Simulation summary

Formula & Symmetry & Theory & Magnetic moment [μB/atom] \\
\hline
monoclinic Cs3Ag2PuCl8 & C2/m, monoclinic & r2SCAN+rVV10 & 0.36 \\
trigonal Mg2Ni2Ta2O9 & P-3c1, trigonal & r2SCAN+U & 0.00 \\